BaSi₂ (barium disilicide) [C2/m, #12], (010) facet, 6.3-Å-thick slab; GGA-PBEsol; average DOS within approximately ±0.2 eV of the Fermi level 0.236 states/eV per atom
GaGeSe [R3̄m, #166]; HSE06+SOC; intrinsic σ/τ along the a axis at 600 K 0.00023 ×10¹⁸ per Ω m s; intrinsic σ/τ along the a axis at 900 K 0.010 ×10¹⁸ per Ω m s; ratio of c-axis electrical conductivity to relaxation time at 600 K without doping 0.00027 ×10¹⁸ per Ω m s; ratio of c-axis electrical conductivity to relaxation time at 900 K without doping 0.011 ×10¹⁸ per Ω m s
Ba₂AuSi (barium gold silicide) [Cmcm, #63]; r²SCAN; bare Drude plasma energy 3.01 eV; minimum Drude plasma frequency over polarization directions 0.80 eV; position of the lowest plasmon resonance 8.60 eV; solar absorptivity of the opaque material 54 %; luminous transmittance of a 10 nm thick film 48 %; width of the photon-energy range with hyperbolic dispersion 0.29 eV
YbFe(PO₄)₂ [C2/m, #12]; r²SCAN+U; electron DOS effective mass 28 m_e; 300 K effective density of conduction-band states N_C 3.7e+21 cm⁻³; spacing of the two lowest conduction bands in the spin channel of the CBM 1.87 eV; effective mass (holes) 2.5 m_e; density of states effective mass of holes 4.1 m_e; effective valence band density of states (300 K) 2.1e+20 cm⁻³
Na3Y2UTe6 [C2/m]; r²SCAN+rVV10; size of the spin moment per uranium atom with spin-orbit interaction included 2.64 μB
Bi2CuO4 [I4cm]; r²SCAN; c_v at 298 K 0.261 kJ/(kg K)
Ti₅P₃ (titanium phosphide) [P6₃/mcm, #193]; r²SCAN; mass density 4.77 g/cm³ [lab value: density = 4.69 g/cm³ (crystal or theoretical maximum density)]
Mg₂In₃Sn₃ intermetallic [Pmmm, #47]; r²SCAN; G-modulus 8.7 GPa; Young modulus 24.7 GPa; Poisson ratio 0.41; mass density 6.22 g/cm³; bulk modulus under hydrostatic loading 46.9 GPa; A_U 1.9
Cd₄OS₃(010) surface [Pmn2₁, #31], top layer Cd, then S; r²SCAN; surface energy 0.52 J m⁻²
Ti₆Ga₂C (titanium gallium carbide) [P4/mmm, #123]; r²SCAN (remark: metallic, and in good metals electrons carry most of the heat); bulk modulus divided by modulus of rigidity 1.68; speed of sound (longitudinal) 6.77 km/s; shear sound velocity 3.90 km/s; Debye sound velocity v_D 4.33 km/s; θ_Debye 520 K; κ_L,min 1.3 W/(m·K)
FeIr₃ intermetallic [P4/mmm, #123]; r²SCAN; size of the spin moment per iron atom with spin-orbit interaction included 3.02 μB
YMgRu intermetallic [P2₁/c, #14]; r²SCAN; width of the photon-energy range with hyperbolic dispersion 0.00 eV; mean imaginary dielectric constant ε₂ due to interband transitions at wavelengths of 800 to 2500 nm 36
O-terminated diamond (110) covered by Zr₂Ni; r²SCAN with HSE06 band edges (remark: this method failed its lab check); Φ_Bn 3.29 eV; Φ_Bp 2.00 eV
BaLuO₆Br [P312, #149]; MACE-MPA-0 (machine-learned potential); C44 21.30 GPa; Poisson's ratio ν_H in the Hill approximation 0.341; longitudinal sound speed in the polycrystalline material 4.237 km/s; v_t (polycrystal) 2.082 km/s; Θ_D (elastic) 275.5 K
Y₆SiTe₅ [C2/m, #12]; r²SCAN+rVV10; Si-site V_zz -0.12 ×10²¹ V/m²; asymmetry parameter of the electric field gradient at Si 0.86
Ru₂Si (ruthenium silicide) [Pnma, #62], (100) facet, top layer Si, then Ru; r²SCAN; isotropic part of the surface stress tensor (positive for tension) 2.0 N/m
LiBeP (lithium beryllium phosphide) [F4̄3m, #216]; r²SCAN+rVV10; bulk modulus K 80 GPa
AlAs (100) [F4̄3m] covered by GaAs (100) [F4̄3m], lattice match 2; r²SCAN+rVV10 with HSE06 band edges; valence band step from AlAs to GaAs 0.62 eV [lab value: the interface of GaAs with AlAs: valence band offset = 0.42 eV (in size)]
RhAgZn4 [C2/m]; r²SCAN; 450 nm reflectance 51 %; 550 nm reflectance 56 %; 633 nm reflectance 60 %; 650 nm reflectance 62 %
C16H14N3O4Re [P21]; r²SCAN+rVV10; n(N 2p) per atom summed over filled states 3.3; VBM-referenced center of mass of the occupied N 2p partial DOS -5.33 eV; n(H 1s) per atom summed over filled states 0.6; VBM-referenced center of mass of the occupied H 1s partial DOS -6.20 eV; n(Re 5d) per atom summed over filled states 5.6; VBM-referenced center of mass of the occupied Re 5d partial DOS -3.03 eV
SnO₂ (101) [P4₂/mnm] covered by Sb₂Te (0001) [P3̄m1]; r²SCAN+rVV10; smallest cross-interface atomic separation 2.39 angstrom; interfacial dipole shift -1.66 eV
Cs₂NaMn(CN)₆ [P2₁/c, #14]; r²SCAN; root-mean-square displacement of nitrogen atoms along a at 298 K 0.217 angstrom; N rms displacement from equilibrium along b, ⟨u_b²⟩^(1/2), at 298 K 0.210 angstrom; u_rms of N along c at 298 K 0.209 angstrom
BaAl₄S₇ (barium aluminum sulfide) [Pmn2₁, #31], K replacing Ba; DD-RSH-CAM (remark: further charges may be stable); ε(−1/+3) − E_v 0.94 eV; E_c − ε(−1/+3) 3.98 eV
Ag₂ScGaS₄ (silver scandium gallium sulfide) [I4̄, #82]; r²SCAN; mean atomic volume 22.9 Å^3/atom
Sr₂BiInSe₅ (strontium bismuth indium selenide) [Cmc2₁, #36]; r²SCAN+rVV10; computed E_g of the non-polar reference phase 0.19 eV
KIF₂ [R3̄m, #166]; r²SCAN shifted to the HSE06 gap+SOC; ordinary refractive index at 589 nm 1.53; c-axis refractive index at 589 nm 1.79
CaRuIn₄ intermetallic [Pmma, #51]; r²SCAN; minimum ruthenium–indium bond distance d_min 2.63 angstrom; minimum calcium–ruthenium bond distance d_min 3.09 angstrom
alpha-VO(TeO3) [P21/c]; r²SCAN+U; effective valence band density of states (300 K) 7e+19 cm⁻³; spacing between the uppermost valence band and the next one of like spin 0.00 eV; separation of the valence-band edges of the two spin channels 1.24 eV
Li₂InAlTe₄ (lithium indium aluminum telluride) [I4̄, #82]; r²SCAN+rVV10; C11 40.2 GPa; C12 20.9 GPa; C13 26.0 GPa; C33 41.7 GPa; C44 19.1 GPa; C66 14.8 GPa
BaCo(PO₄)₂ [R3̄, #148]; r²SCAN+U; average on-site IFC (Ba) 71 N/m; average on-site IFC (Co) 517 N/m; average on-site IFC (P) 894 N/m; average on-site IFC (O) 331 N/m
Sc₄Bi₃Te (scandium bismuth telluride) [Cmmm, #65]; r²SCAN; highest phonon energy ħω_max 28 meV
BiMg2RhO6 [R3]; r²SCAN; C11 277 GPa; C12 113 GPa; C13 111 GPa; C33 232 GPa; C44 94.2 GPa; C14 -6.4 GPa